DFT results

DFT-r2SCAN gives Fe2TaTi3 [P4/mmm, tetragonal] an E_hull of 40 meV/atom, a cohesive energy per atom of 5.34 eV/atom, an electronic density of states at the Fermi level N(EF) of 0.67 per eV per atom, a bare Sommerfeld coefficient of 9.48 mJ/(mol K²), a crystallographic density Dx of 8.31 g/cm³ and a formation energy per atom including spin-orbit coupling of -0.118 eV/atom. DFT-r2SCAN predicts that CaMgIn [Pnma] has an E_hull of 6 meV/atom, a cohesive energy per atom of 2.48 eV/atom, an electronic density of states at the Fermi level N(EF) of 0.57 per eV per atom, a bare Sommerfeld coefficient of 4.05 mJ/(mol K²) and a crystallographic density Dx of 3.61 g/cm³.